Computed values

Formula & Symmetry & Functional & Remark & Result \\
\hline
RbBiS2 & R3m & DFT (r2SCAN) & - & atomic volume 29.0 Å3/atom \\
FeSn2 (iron distannide) & I4/mcm & DFT (r2SCAN) & - & G-modulus 61 GPa; E 147 GPa \\
crystalline IrZn/a-Al2O3 & - & r2SCAN with HSE06 band edges & a learned potential made the glass; doubtful & Schottky barrier Φ_p 3.60 eV \\
Ga2La2Zn & C2/m & DFT (r2SCAN) & - & atomic volume 24.6 Å3/atom \\